Calculated properties

formula, space group, method, heat capacity at constant pressure at 300 K by r2SCAN [J/(mol K)], experiment
monoclinic SmNbO₄ (samarium orthoniobate), "C2/c, no. 15", "r2SCAN, quasi-harmonic to first order, at constant pressure, with the electrons' part, if any", 117.6, -
Li2CuP, F-43m, "r2SCAN+rVV10, quasi-harmonic to first order, at constant pressure, with the electrons' part, if any", 88.8, -
WNi6Al, P4/mmm, "r2SCAN, quasi-harmonic to first order, at constant pressure, with the electrons' part, if any", 191.2, -
monoclinic GaVO₄ (gallium orthovanadate), "C2/m, no. 12", "r2SCAN, quasi-harmonic to first order, at constant pressure, with the electrons' part, if any", 109.8, -
cubic Ti₆PdAs, "Pm3̄, no. 200", "r2SCAN, quasi-harmonic to first order, at constant pressure, with the electrons' part, if any", 193.6, -
trigonal Bi₂Mg₄O₉, "P3̄c1, no. 165", "r2SCAN, quasi-harmonic to first order, at constant pressure, with the electrons' part, if any", 291, -
SrTe3O8, C2/c, "r2SCAN, quasi-harmonic to first order, at constant pressure, with the electrons' part, if any", 232, -
hexagonal Rh₄SbTe₃, "P6₃/mmc, no. 194", "r2SCAN, quasi-harmonic to first order, at constant pressure, with the electrons' part, if any", 202.4, -
tetragonal Hf₂Ni₂Rh₄B, "I4/mmm, no. 139", "r2SCAN, quasi-harmonic to first order, at constant pressure, with the electrons' part, if any", 207.9, -
trigonal BeMoO₄ (beryllium molybdate), "P3₁21, no. 152", "r2SCAN, quasi-harmonic to first order, at constant pressure, with the electrons' part, if any", 100.2, -
trigonal LiBiSe₂, "P3̄m1, no. 164", "r2SCAN+rVV10, quasi-harmonic to first order, at constant pressure, with the electrons' part, if any", 101.6, -
orthorhombic RhSi (rhodium monosilicide), "Pnma, no. 62", "r2SCAN, quasi-harmonic to first order, at constant pressure, with the electrons' part, if any", 44.8, -
orthorhombic VO (vanadium(II) oxide), "Pmmn, no. 59", "r2SCAN, quasi-harmonic to first order, at constant pressure, with the electrons' part, if any", 39.8, VO (Fm-3m): heat capacity = 45.45 J/(mol K) (298 K)
L12 triiron aluminide (Fe3Al), -, "r2SCAN, quasi-harmonic to first order, at constant pressure, with the electrons' part, if any", 92.0, -
orthorhombic PrScO₃ (praseodymium scandium oxide), "Pnma, no. 62", "r2SCAN, quasi-harmonic to first order, at constant pressure, with the electrons' part, if any", 101.5, -
tetragonal MgZrN₂, "I4₁/amd, no. 141", "r2SCAN, quasi-harmonic to first order, at constant pressure, with the electrons' part, if any", 78.0, -
monoclinic CaDyScSe₄, "P2/m, no. 10", "r2SCAN, quasi-harmonic to first order, at constant pressure, with the electrons' part, if any", 168.7, -
Sc7HfO4N4, P4/mmm, "r2SCAN, quasi-harmonic to first order, at constant pressure, with the electrons' part, if any", 323, -
rhombohedral MgPdF₆, "R3̄, no. 148", "r2SCAN, quasi-harmonic to first order, at constant pressure, with the electrons' part, if any", 161.6, -
monoclinic CeMgZr₃N₆, "P2₁/m, no. 11", "r2SCAN, quasi-harmonic to first order, at constant pressure, with the electrons' part, if any", 220, -
rhombohedral CoSc(BO₃)₂, "R3̄, no. 148", "r2SCAN, quasi-harmonic to first order, at constant pressure, with the electrons' part, if any", 150, -
orthorhombic LiCa₃Al₆O₁₂, "Cmm2, no. 35", "r2SCAN, quasi-harmonic to first order, at constant pressure, with the electrons' part, if any", 381, -
tetragonal MoC (molybdenum monocarbide), "I4₁md, no. 109", "r2SCAN, quasi-harmonic to first order, at constant pressure, with the electrons' part, if any", 35.6, MoC (phase not stated): heat capacity = 30.9 J/(mol K) (298.15 K)
Sc2InAl2, P4/mbm, "r2SCAN, quasi-harmonic to first order, at constant pressure, with the electrons' part, if any", 118.0, -